* PtRh₂Ru₃ (C2/m), Ru-99 Mossbauer data: DFT (r2SCAN) average Mössbauer isomer shift (IS) referenced to ruthenium metal -0.02 mm/s
* Ru₃MnTa₂ (P4/mmm), Ru-99 Mossbauer data: DFT (r2SCAN) average Mössbauer isomer shift (IS) referenced to ruthenium metal -0.10 mm/s